First-principles data

Q: What does r²SCAN+rVV10 with HSE06 band edges give for cubic ZnGa2O4 (111) covered by cubic MgAl2O4 (111), lattice match 3?
A: The valence offset (film less substrate) is -0.358 eV and the conduction offset (film less substrate) is 2.49 eV.

Q: What does r²SCAN+rVV10 with HSE06 band edges give for trigonal BaMg2Sb2 (0001) covered by orthorhombic BiVO4 (010)?
A: The valence offset (film less substrate) is -3.11 eV.

Q: What does r²SCAN+rVV10 with HSE06 band edges give for hexagonal BN (0001) covered by tetragonal Ca4As2O (001)?
A: The valence offset (film less substrate) is 3.34 eV and the conduction offset (film less substrate) is -0.32 eV.

Task: estimate the r²SCAN+rVV10 with HSE06 band edges result for cubic HfO2 (110) covered by orthorhombic KNbO3 (010).
Answer: valence offset (film less substrate) -0.84 eV and conduction offset (film less substrate) -2.98 eV